First-principles data

[DFT-PBEsol] rhombohedral GeSiC2 [R3m, #160]: atomic volume = 11.6 Å³/atom
[DFT-PBEsol] cubic NbFeSb [F-43m, #216], pressure: 6 GPa: B_0 = 211 GPa